Simulation summary

According to r2SCAN+rVV10, the sodium copper zirconium chloride NaCu₂ZrCl₈ (No. 2) has a m* of holes at 7° from the a-axis of 4.1 m_e, a hole effective mass m_h* at 16° from [010] of 11 m_e and a m* of holes at 15° from the normal to (001) of 19 m_e.

According to r2SCAN, Cs₂KCoC₆N₆ (No. 14) has a hole effective mass at 3° from the normal to the bc plane of 40 m_e, an effective mass of holes in the b direction of 48 m_e and a hole band mass in a direction inclined at 3° to [001] of 50 m_e.

At the r2SCAN+rVV10 level, C₁₈H₁₆FNO₂S₂ (No. 2) shows a hole effective mass at 10° from the normal to the bc plane of 2.6 m_e and a hole effective mass along a direction 10° from [011] of 8.1 m_e.

According to r2SCAN+rVV10, LaTlP₂S₆ (No. 14) has a m* of holes at 2° from the a-axis of 1.8 m_e, an effective mass of holes in the b direction of 2.8 m_e and a m* of holes at 2° from the normal to (001) of 3.4 m_e.